First-principles data

[SOGGA] Ca2ScTaO6 (P4/mmm, No. 123): electron effective mass = 0.56 electron masses
[r2SCAN+U] CaLaFeO4 (C2221, No. 20): electron effective mass = 7.70 electron masses
[r²SCAN] NaZn(BH4)3 (P21/c, No. 14): gap slope with pressure = -76.0 meV/GPa, theoretical gap slope with log volume = 0.78 eV, theoretical least direct gap slope with log volume = 0.52 eV, hydrostatic bulk modulus = 10.3 GPa
[PET-OMAD-S+D3(BJ) (machine-learned potential)] Hg2Zn3SeTe4 (R3m, No. 160): lowest optical phonon at the zone centre (negative if imaginary) = 13.95 cm⁻¹